Calculated properties

1. NaCaGa2Sn2 (P63/mmc): r2SCAN unit-cell volume (12 atoms) 318.2 Å³, volume per atom 26.52 Å³
2. NbTa2 (Fd-3m): PBEsol unit-cell volume 442.7 Å³, number of atoms in the cell 24, volume per atom 18.44 Å³
3. GaBN2 (P-4m2): r2SCAN+D3(BJ) unit-cell volume 34.01 Å³, number of atoms in the cell 4
4. In5GaAs6 (Cm): PBE unit-cell volume 686.1 Å³, number of atoms in the cell 24
5. KLaZr2O6 (Amm2): PBE unit-cell volume (Z = 2) 290.2 Å³, volume per atom 14.51 Å³
6. Cd3Hg2Se5 (R3m): SevenNet-l3i5 (machine-learned potential) unit-cell volume (hexagonal axes) 909.8 Å³, number of formula units Z 3
7. CdFe2SiP (I4mm): r2SCAN+rVV10 unit-cell volume 134.2 Å³, number of formula units Z 2
8. TaZrMoP3 (R3): r2SCAN+SOC unit-cell volume (hexagonal axes, 18 atoms) 291.5 Å³, volume per atom 16.20 Å³